YScCuAg (space group P4mm) / r2SCAN / states at the Fermi level per eV per atom of its element (Y 4d) 0.77 / states at the Fermi level per eV per atom of its element (Sc 3d) 0.84 / states at the Fermi level per eV per atom of its element (Cu 3d) 0.099 / states at the Fermi level per eV per atom of its element (Ag 4d) 0.045
HoCo2Ge2 (space group I4/mmm) / r2SCAN / states at the Fermi level per eV per atom of its element (Ho 5d) 0.47 / states at the Fermi level per eV per atom of its element (Co 3d) 0.67 / states at the Fermi level per eV per atom of its element (Ge 4s) 0.025 / states at the Fermi level per eV per atom of its element (Ge 4p) 0.19
MoMnIr6 (space group P4/mmm) / r2SCAN / states at the Fermi level per eV per atom of its element (Mo 4d) 0.36 / states at the Fermi level per eV per atom of its element (Mn 3d) 0.44 / states at the Fermi level per eV per atom of its element (Ir 5d) 0.60
CaAu5In2 (space group Immm) / r2SCAN / states at the Fermi level per eV per atom of its element (Ca 3d) 0.25 / states at the Fermi level per eV per atom of its element (Au 5d) 0.065 / states at the Fermi level per eV per atom of its element (In 5s) 0.13 / states at the Fermi level per eV per atom of its element (In 5p) 0.39
Gd2Ni3Si5 (space group Ibam) / r2SCAN / states at the Fermi level per eV per atom of its element (Gd 5d) 0.28 / states at the Fermi level per eV per atom of its element (Gd 4f) 0.035 / states at the Fermi level per eV per atom of its element (Ni 3d) 0.26 / states at the Fermi level per eV per atom of its element (Si 3p) 0.16
SrAuZn2Al (space group Imm2) / r2SCAN / states at the Fermi level per eV per atom of its element (Sr 4d) 0.78 / states at the Fermi level per eV per atom of its element (Au 5d) 0.089 / states at the Fermi level per eV per atom of its element (Zn 3d) 0.010 / states at the Fermi level per eV per atom of its element (Al 3p) 0.67
CuCoMnSe3 (space group P21/m) / r²SCAN+rVV10 / states at the Fermi level per eV per atom of its element (Cu 3d) 0.29 / states at the Fermi level per eV per atom of its element (Co 3d) 0.46 / states at the Fermi level per eV per atom of its element (Mn 3d) 0.16 / states at the Fermi level per eV per atom of its element (Se 4p) 0.31
Sc2FeIr5B2 (space group P4/mbm) / r2SCAN / states at the Fermi level per eV per atom of its element (Sc 3d) 0.18 / states at the Fermi level per eV per atom of its element (Fe 3d) 0.40 / states at the Fermi level per eV per atom of its element (Ir 5d) 0.23 / states at the Fermi level per eV per atom of its element (B 2p) 0.10